First-principles data

TiB [Cmcm], (100) surface, 4.9 Å film by rMS-RPBEl (remark: doubtful: it includes the strain energy of another functional's geometry) => surface energy 3.32 J m⁻²
(100) tetragonal Ta6VFe surface [I4/mmm], 4.5-Å-thick slab by HSE06 (remark: doubtful: it includes the strain energy of another functional's geometry) => surface energy 2.75 J m⁻²
(01-15) rhombohedral K2SrCr2O8 surface [R-3m], top layer O, then 2 O by r2SCAN => surface energy 0.36 J m⁻²
(010) orthorhombic WCo3 surface [Pmmn], top layer a half-occupied layer of Co, then WCo by r2SCAN => surface energy 2.96 J m⁻²
(100) monoclinic Li3MoN3 surface [Cc] by r2SCAN => surface energy 0.75 J m⁻²
(0001) rhombohedral Sb2TeS2 surface [R3m] by r²SCAN+rVV10 => surface energy 0.20 J m⁻²
Sr2NiNbO6 [I4/m], (103) surface by r2SCAN => surface energy 1.15 J m⁻²
Zr2Ru5Si3 [Cmc21], (150) surface by r2SCAN => surface energy 2.40 J m⁻²
In3Al5O12 [Ia-3d], (110) surface, ending in half a plane of Al over O by r2SCAN => surface energy 1.97 J m⁻²
(001) tetragonal Fe4Al3Ge surface [P4/mmm], top layer a half-occupied layer of Ge, then Fe by r2SCAN => surface energy 1.28 J m⁻²
icosahedral boron arsenide (B6As), (01-12) surface plane by r2SCAN => surface energy 2.36 J m⁻²
(111) beta-niobium monohydride surface, top layer H, then 2 Nb by r2SCAN => surface energy 2.02 J m⁻²
Sr2IrGe [Amm2], (010) surface, 11.8 Å film by r2SCAN => surface energy 0.87 J m⁻²
Sr2InNbO6 [P21/c], (111) surface by r2SCAN (remark: perhaps lowered by a distortion) => surface energy 1.26 J m⁻²
(131) monoclinic Ca5P3 surface [C2/m] by r²SCAN+rVV10 => surface energy 0.91 J m⁻²
(114) tetragonal Mn3Co4Ge surface [I4/mmm] by r2SCAN => surface energy 2.23 J m⁻²
(001) orthorhombic Ba3GeO surface [Pnma], 14.9-Å-thick slab by r²SCAN+D3(BJ) => surface energy 0.59 J m⁻²
(10-12) hexagonal Ti3O surface [P63/mmc] by r2SCAN => surface energy 2.15 J m⁻²
IrIn2O6 [Pnnm], (001) surface, 13.1 Å film by HSE06 (remark: doubtful: it includes the strain energy of another functional's geometry) => surface energy 1.44 J m⁻²
(110) tetragonal Ru2PtNiAl4 surface [P4mm], 4.3-Å-thick slab by MACE-MPA-0 (machine-learned potential) => surface energy 1.82 J m⁻²
(001) tetragonal Ca2Pd5P2 surface [P4/mmm] by r2SCAN => surface energy 1.10 J m⁻²
(001) orthorhombic NaAgMoO4 surface [Imma] by r2SCAN => surface energy 0.35 J m⁻²
Ni2MoGe3 [Pmc21], (110) surface, 9.8 Å film by r2SCAN => surface energy 1.86 J m⁻²
MnCoGe [P63mc], (10-12) surface by r2SCAN => surface energy 1.29 J m⁻²